Computed values

With r²SCAN, we obtain for the interface between AgPb and a-Al2O3 (remark: a learned potential made the glass; this method failed a lab check: effective work function on HfO₂) an effective workfunction Φ_eff of 4.038 eV.
With r²SCAN, we obtain for the interface between largely disordered Ba3Be and a-Al2O3, with 4.5 interfacial O atoms per nm² (remark: a learned potential made the glass) a vacuum work function of the electrode cleaved from the insulator of 2.443 eV.
With r²SCAN, we obtain for BaPd2Sn (Pmmn) a free-carrier plasma frequency of 4.11 eV, an rms electron group velocity at EF of 4.87 ×10⁵ m/s, a ρ0λ product of 17.9 ×10⁻¹⁶ Ω m², a minimum unscreened plasma frequency of 0.83 eV, a max. plasma freq. of 5.35 eV and a resistivity–mean free path product along the best axis of 10.5 ×10⁻¹⁶ Ω m².
With r²SCAN, we obtain for orthorhombic Cu2SiSe3 (Cmc2_1, no. 36) (remark: signs depend on the cell's orientation) an ionic Pockels tensor component r33^ion of -0.57 pm/V, an ionic Pockels tensor component r51^ion of 0.66 pm/V, an ionic Pockels tensor component r13^ion of 0.06 pm/V, an ionic Pockels tensor component r42^ion of 0.62 pm/V and an ionic Pockels tensor component r23^ion of -0.04 pm/V.
Calculations on silicon magnesium oxynitride glass (Mg/(Si+Mg) = 0.05, N/(N+O) = 0.13) with r2SCAN+rVV10 (remark: a learned potential made the glass; the cells have voids) yield a density of 2.44 g/cc.
With r2SCAN+rVV10, we obtain for orthorhombic Cd3SeS2 (Fdd2, no. 43) (at 300 K) a frequency ω at which the normalized cumulative κL reaches 50% of 28 cm^-1 and a frequency ω at which the normalized cumulative κL reaches 90% of 66 cm^-1.
With HSE, we obtain for tetragonal BeCuSn2As4 (I-42m, no. 121) a volume per atom of 23.0 A^3/atom.
With r²SCAN, we obtain for hexagonal ZrOsGe (P-62m, no. 189) a shear modulus μ of 105 GPa and a Young's modulus of elasticity of 271 GPa.